DFT results

Formula, Space group, Functional, Result
monoclinic PtNiLa2Si2, "Pc, No. 7", hybrid DFT (HSE06), unit-cell volume 254.5 Å³; number of formula units Z 2
HgIBr, P21, r2SCAN+rVV10, unit cell volume 456.1 Å³; number of formula units Z 4; volume per atom 38.01 Å³
trigonal Ga2PAs, "P3m1, No. 156", DFT (r2SCAN), unit cell volume 257.6 Å³; number of formula units Z 3
tetragonal BaKI2Br, "P4/mmm, No. 123", AM05, conventional cell volume 279.8 Å³; number of formula units Z 1
MnO, P63/mmc, r2SCAN+U, volume of the conventional unit cell 50.80 Å³; number of formula units Z 2
monoclinic Ca6SeS5, "C2/m, No. 12", DFT (r2SCAN), volume of the unit cell (24 atoms) 568.8 Å³
Hf2InP, P63/mmc, PET-OMAD-S (machine-learned potential), cell volume 160.9 Å³; number of atoms in the cell 8
Pb3SSeTe, P3m1, AM05, unit-cell volume 175.8 Å³; number of formula units Z 1
thenardite (Na2SO4), Fddd, hybrid DFT (HSE06), volume of the unit cell 715.7 Å³; number of formula units Z 8
Cr3S4-type Ti2FeS4, -, DFT (r2SCAN), unit cell volume 237.0 Å³; number of formula units Z 2
1T-ZrS2, -, LAK, volume of the conventional unit cell 72.57 Å³; number of atoms in the cell 3
trigonal AuAg2I3, "P-3m1, No. 164", DFT-PBEsol, unit cell volume (6 atoms) 158.5 Å³
B2 CoAl, "Pm-3m, No. 221", RPBE, unit cell volume (Z = 1) 23.85 Å³
orthorhombic Al3W6NbTa2, "Immm, No. 71", DFT (r2SCAN), unit cell volume 384.7 Å³; number of atoms in the cell 24
monoclinic HfRhO4, "P2_1/m, No. 11", DFT (r2SCAN), volume of the conventional unit cell (Z = 2) 152.8 Å³; volume per atom 12.73 Å³
orthorhombic CoP, -, BEEF-vdW, volume of the unit cell 92.32 Å³; number of formula units Z 4